{"formula": "Cu2CdI4", "sg": "No. 111", "xc": "r2SCAN+rVV10 shifted to the HSE06 gap", "refractive index perpendicular to the c axis at 589 nm": 2.35, "RI at 589 nm (along c)": 2.34}
{"formula": "C11H12N2O3S", "sg": "P-1", "xc": "r2SCAN+rVV10 shifted to the HSE06 gap", "refractive index at 589 nm in a direction 22° from the a axis": 1.57, "refractive index at 589 nm for light polarized at 4° to b": 1.94, "refractive index at 589 nm nearly normal to the ab plane": 1.98}
{"formula": "K3Ac(BO3)2", "sg": "No. 164", "xc": "r2SCAN shifted to the HSE06 gap", "refractive index perpendicular to the c axis at 589 nm": 1.65, "RI at 589 nm (along c)": 1.62}
{"formula": "AgAlSiSe4", "sg": "I-4", "xc": "r2SCAN+rVV10 shifted to the HSE06 gap", "refractive index perpendicular to the c axis at 589 nm": 2.69, "RI at 589 nm (along c)": 2.64}
{"formula": "CmV(PO4)2", "sg": "C2", "xc": "r2SCAN+U shifted to the HSE06 gap", "index of refraction for b-polarized light (589 nm)": 1.77, "principal refractive index at 589 nm (axis inclined 33° to c)": 1.80, "refractive index at 589 nm in a direction 36° from the a axis": 1.86}
{"formula": "Sr3Po2Se", "sg": "No. 164", "xc": "r2SCAN+rVV10 shifted to the HSE06 gap", "refractive index perpendicular to the c axis at 589 nm": 2.69, "RI at 589 nm (along c)": 2.68}
{"formula": "Gd(TeO3)Br", "sg": "Pnma", "xc": "r2SCAN shifted to the HSE06 gap", "na(589 nm)": 1.90, "index of refraction for b-polarized light (589 nm)": 1.98, "RI at 589 nm (along c)": 2.02}
{"formula": "CsRbSiO3", "sg": "No. 12", "xc": "r2SCAN shifted to the HSE06 gap", "index of refraction for b-polarized light (589 nm)": 1.62, "n(589 nm, E ⊥ ab)": 1.63, "na(589 nm)": 1.64}